DFT results

PBE0 run on ordered Hf0.5Zr0.5O2 (Pc), strontium incorporated on the hafnium sublattice paired with lanthanum incorporated on the zirconium sublattice (SrHf–LaZr), ordered alloy structure finished: trap level Et − Ev (0/−1) = 1.16 eV, trap level Et − Ev (−1/−3) = 1.82 eV
PBEsol run on Na3Br2Cl (Cmcm) (remark: without LO-TO splitting) finished: highest optical phonon frequency at Γ = 226 cm⁻¹